Within DFT-r2SCAN, the (40-1) NbW4 surface [C2/m, no. 12] (remark: on (40−1), O next to Nb and W, H to W) is found to have a r²SCAN barrier height ΔE‡ for dissociating adsorbed H2O of 0.47 eV and an ETS(H2O dissociation, r²SCAN) of -0.359 eV.